| compound | symmetry | functional | result |
|---|---|---|---|
| CaLaCd2 | Fm-3m | optB88-vdW | volume of the unit cell (Z = 4) 455.7 Å³ |
| rhombohedral C2TaTi | No. 166 | r2SCAN | volume of the unit cell (hexagonal axes, Z = 3) 128.2 Å³ |
| cubic FeSnTa | No. 216 | r2SCAN | volume of the unit cell (Z = 4) 216.7 Å³ |
| tetragonal Ga2LaPd2 | No. 129 | r2SCAN | volume of the unit cell 196.3 Å³; number of atoms in the cell 10; volume per atom 19.63 Å³ |
| orthorhombic CaCdF4 | No. 65 | PBE+U | volume of the unit cell 195.4 Å³; number of atoms in the cell 12; volume per atom 16.28 Å³ |
| monoclinic CdHgSe3Zn | No. 8 | Stillinger-Weber (force field) | volume of the unit cell (24 atoms) 624.7 Å³ |
| monoclinic PaPt2Th | No. 11 | r2SCAN | volume of the unit cell 194.2 Å³; number of formula units Z 2; volume per atom 24.27 Å³ |
| hexagonal BiHf3Pd3Sb2 | No. 189 | r2SCAN | volume of the unit cell (9 atoms) 180.1 Å³; volume per atom 20.01 Å³ |
| orthorhombic B2InV5 | No. 71 | PBEsol | volume of the unit cell (16 atoms) 201.0 Å³; volume per atom 12.56 Å³ |
| triclinic CaO5PbZr | No. 2 | r2SCAN | volume of the unit cell (16 atoms) 226.6 Å³; volume per atom 14.16 Å³ |
| rhombohedral PbSe2Sn | No. 166 | PBEsol | volume of the unit cell (hexagonal axes, Z = 3) 328.3 Å³ |
| L21 Cu2GaSc | - | r2SCAN | volume of the unit cell (16 atoms) 230.6 Å³ |
| monoclinic Ag3Li2O6Re | No. 12 | HSE06 | volume of the unit cell (24 atoms) 296.9 Å³ |
| Pt4P2O9 | Pnma | MACE-MPA-0 (machine-learned potential) | volume of the unit cell 777.6 Å³; number of formula units Z 4 |
| orthorhombic FeNi2Pt2Th | No. 51 | r2SCAN | volume of the unit cell 191.6 Å³; number of formula units Z 2 |
| tetragonal CoNi2Pd | No. 119 | PBEsol | volume of the unit cell (8 atoms) 92.22 Å³ |
| TaMoN2 | P-6m2 | r2SCAN+D3(BJ) | volume of the unit cell (4 atoms) 41.40 Å³; volume per atom 10.35 Å³ |
| hexagonal BBaPd4 | No. 191 | r2SCAN | volume of the unit cell (12 atoms) 207.7 Å³; volume per atom 17.31 Å³ |
| La3O4 | P-3m1 | r2SCAN | volume of the unit cell (Z = 9) 1113 Å³ |
| CdHgTe2 | P3m1 | Stillinger-Weber (force field) | volume of the unit cell 135.4 Å³; number of formula units Z 1 |
| monoclinic Mg2PbSe4Zn | No. 6 | HSE06 | volume of the unit cell 221.0 Å³; number of atoms in the cell 8; volume per atom 27.63 Å³ |
| trigonal O9Sc2Sr3Zr | No. 164 | r2SCAN | volume of the unit cell (15 atoms) 211.0 Å³ |
| orthorhombic BaCu3O5Sr | No. 38 | LDA | volume of the unit cell 269.9 Å³; number of atoms in the cell 20; volume per atom 13.50 Å³ |
| LaSi6 | Cmcm | LDA | volume of the unit cell 504.9 Å³; number of atoms in the cell 28 |
| tetragonal Ag2Cu4NiZn | No. 123 | r2SCAN | volume of the unit cell 104.5 Å³; number of atoms in the cell 8 |
| monoclinic AlEu2NaP3 | No. 12 | PBE+U | volume of the unit cell 1324 Å³; number of atoms in the cell 56 |
| trigonal LiOTl | No. 156 | r2SCAN | volume of the unit cell (Z = 1) 48.66 Å³ |
| tetragonal CaO2Sn | No. 99 | rev-vdW-DF2 | volume of the unit cell (4 atoms) 70.08 Å³; volume per atom 17.52 Å³ |
| K2MgCoH6 | P-3m1 | MACE-MPA-0 (machine-learned potential) | volume of the unit cell 134.0 Å³; number of formula units Z 1; volume per atom 13.40 Å³ |
| Fe4CoB2P | I4/mcm | r2SCAN | volume of the unit cell 302.7 Å³; number of formula units Z 4 |
| rhombohedral BiIn4P2Sb | No. 160 | MACE-MPA-0 (machine-learned potential) | volume of the unit cell (hexagonal axes) 767.1 Å³; number of formula units Z 3 |
| trigonal Se4Sn2Te2Zr | No. 164 | r2SCAN+D3(BJ) | volume of the unit cell (9 atoms) 252.9 Å³ |